PBEsol on HSE06 bands with spin–orbit coupling predicts that MgZn2S2Se (space group #156) has an isotropically averaged electron mobility μe at 300 K of 382.6 cm2/V·s, an ab-plane electron mobility μe at T = 300 K of 392.4 cm2/V·s, an electron mobility μe in the c direction at 300 K of 363.2 cm2/V·s, a one-third of the trace of the hole mobility tensor at 300 K of 40.33 cm2/V·s, a μh (⊥ c, 300 K) of 60.05 cm2/V·s and a hole mobility parallel to c at T = 300 K of 0.877 cm2/V·s. r2SCAN+rVV10 gives amorphous Hf0.54Sc0.46O0.708N0.708 (remark: a learned potential made the glass) a Cahill-Pohl minimum thermal conductivity at 300 K of 0.99 W/m-K, a high-temperature limit of the Cahill-Pohl minimum thermal conductivity of 1.1 W/m-K, a compressional wave velocity of 5.44 km s⁻¹ and a shear wave speed of 2.84 km s⁻¹. RPA@r2SCAN gives C2H5NO2 (space group #1) (pressure: 4 GPa) an enthalpy with the P31 phase taken as zero of -2.21 meV/atom. r²SCAN gives Nb3C2As (space group #194) an imaginary dielectric function ε2 (interband only) at 0.5 eV of 115, an imaginary dielectric function ε2 (interband only) at 0.75 eV of 72, an imaginary dielectric function ε2 (interband only) at 1 eV of 40, an imaginary dielectric function ε2 (interband only) at 1.25 eV of 28, an imaginary dielectric function ε2 (interband only) at 1.5 eV of 33 and an imaginary dielectric function ε2 (interband only) at 2 eV of 28. WC predicts that Mn3B4 (space group #71) has a density of states within about 0.4 eV of the Fermi energy of 0.587 states/eV per atom, a spin polarisation near the Fermi level of 16.60 % and a largest local magnetic moment (spin contribution) of 1.844 Bohr magnetons. Experiment gives Mn3B4 (Immm) an ordered moment of 0.44 μB (orthorhombic, for Mn, 4.2 K, Mn II site). r²SCAN predicts that Ba7Ti2Ta4O21 (space group R-3m) has a main component Vzz of the EFG tensor at Ti of 2.86 ×10²¹ V/m², a (Vxx − Vyy)/Vzz at the Ti site of 0.00, a modulus of the titanium nuclear quadrupole coupling e²Qq/h of 17.1 MHz and a highest-frequency Ti NQR line of 3.66 MHz. r²SCAN predicts that Ta4Ir5Sb5 (space group #82) (at 600 kelvin) has a cubic force at classical thermal amplitudes (% of harmonic) of 17, a four-phonon share of heat-carrying phonon scattering in per cent of 5 and a percent of lattice heat conduction due to interband phonon tunneling of 3. r²SCAN predicts that TiVC (space group #62) has a free-carrier plasma energy without interband screening of 3.57 eV, a lowest of the three principal unscreened plasma energies of 2.38 eV, a lowest plasmon energy of 17.35 eV, a solar absorptance at zero transmittance of 47 %, a T_vis of a 10 nm film of 23 % and an energy width ΔE of the hyperbolic window of 0.00 eV. r²SCAN gives ordered BeGe0.5Si0.5N2 (space group #82) a main component Vzz of the EFG tensor at N of 3.35 ×10²¹ V/m², a (Vxx − Vyy)/Vzz at the N site of 0.73, a modulus of the nitrogen nuclear quadrupole coupling e²Qq/h of 1.66 MHz and a highest-frequency N NQR line of 1.55 MHz. r2SCAN+rVV10 gives orthorhombic tungsten(VI) fluoride an electron density-of-states effective mass of 16 m_0, an effective DOS Nc (T = 300 K) of 1.6e+21 cm^-3, an energy difference between the first and second conduction bands of 0.00 eV, a hole effective mass mp* of 13 m_0, a hole DOS effective mass of 13 m_0 and a NV (300 K) of 1.2e+21 cm^-3. r2SCAN with spin–orbit coupling predicts that positive charge carriers (holes) in RbZn(HSeO3)2Cl (space group #13) (remark: The holes are so heavy that they may hop rather than move in bands, which the calculation assumes) has a largest ratio of power factor to scattering time at 300 K of 9.1 ×10¹⁰ W/(m K² s), a largest ratio of power factor to scattering time at 600 K of 11 ×10¹⁰ W/(m K² s) and a largest ratio of power factor to scattering time at 900 K of 11 ×10¹⁰ W/(m K² s). LAK gives YAgSSe (space group P21) a me* of 0.58 m_0.